- SrZn2As2 (No. 164): r2SCAN with spin-orbit coupling split-off energy of the valence edge in r2SCAN 0.287 eV, spin splitting at the valence edge in r2SCAN 0.000 meV, Rashba coefficient of the valence edge in r2SCAN 0.00 eV Å, spin splitting at the conduction edge in r2SCAN 0.000 meV, Rashba coefficient of the conduction edge in r2SCAN 0.00 eV Å